Simulation summary

Cs<sub>2</sub>CuNbS<sub>4</sub> (Fddd) was studied in r²SCAN+rVV10 shifted to the HSE06 gap, where its onset of direct absorption at 1 per μm equals 3.39 eV, its calculated onset above band gap equals 0.42 eV, its onset of direct absorption at 10 per μm equals 3.47 eV, its direct absorption at 589 nm equals 0.00 per μm and its efficiency of an ideal solar cell 0.5 μm thick by direct absorption equals 1.5 %.
Within r²SCAN shifted to the HSE06 gap, LiGeBS<sub>4</sub> (I-4) is found to have an onset of direct absorption at 1 per μm of 4.13 eV, a calculated onset above band gap of 0.45 eV, an onset of direct absorption at 10 per μm of 4.27 eV, a direct absorption at 589 nm of 0.00 per μm and an efficiency of an ideal solar cell 0.5 μm thick by direct absorption of 0.0 %.